DFT results

Formula  System  Theory  Remark  Result
amorphous Si2N2O  Pt on Si's site, mean over sites  HSE06  this method missed its lab check in oxides; a learned potential made the glass; only 3 of 6 sites gave a value; often inside a band  vertical transition level (0 → +1) relative to the valence band maximum -0.26 eV; vertical CTL (0 → +1) depth from the CBM 5.06 eV
a-N0.5714Si0.4286  vanadium dopant on a silicon site, mean over sites  HSE06  this method missed its lab check in oxides; a learned potential made the glass  vertical transition level (+1 → 0) relative to the valence band maximum 1.62 eV; vertical CTL (+1 → 0) depth from the CBM 2.59 eV; vertical transition level (0 → -1) relative to the valence band maximum 3.03 eV; vertical CTL (0 → -1) depth from the CBM 1.18 eV; vertical transition level (-1 → 0) relative to the valence band maximum 1.29 eV; vertical CTL (-1 → 0) depth from the CBM 2.92 eV
a-La0.1818Si0.1818O0.6364  platinum dopant on a silicon site, mean over sites  HSE06  this method missed its lab check; a learned potential made the glass  vertical transition level (0 → -1) relative to the valence band maximum 3.57 eV; vertical CTL (0 → -1) depth from the CBM 2.26 eV; vertical transition level (-1 → 0) relative to the valence band maximum 0.60 eV; vertical CTL (-1 → 0) depth from the CBM 5.23 eV
a-Zn0.2Sn0.2O0.6  copper interstitial, mean over sites  HSE06  this method missed its lab check; a learned potential made the glass; only 1 of 6 sites gave a value  vertical transition level (+2 → +1) relative to the valence band maximum 3.06 eV; vertical CTL (+2 → +1) depth from the CBM -0.57 eV; vertical transition level (0 → +1) relative to the valence band maximum 1.41 eV; vertical CTL (0 → +1) depth from the CBM 1.03 eV; vertical transition level (-1 → 0) relative to the valence band maximum 1.69 eV; vertical CTL (-1 → 0) depth from the CBM 0.75 eV